DFT results

| compound | space group | theory | interband ε2 (3 eV) | interband ε2 (5 eV) |
|---|---|---|---|---|
| AgPtMg2Ba | I4mm | r2SCAN | 5.7 | 2.8 |
| Ni3Zn2B | C2/m | r2SCAN | 10 | 8.4 |
| Ru2TbSi2 | I4/mmm | r2SCAN | 10 | 9.5 |
| NiBa | P6_3/mmc | r2SCAN+rVV10 | 10 | 3.0 |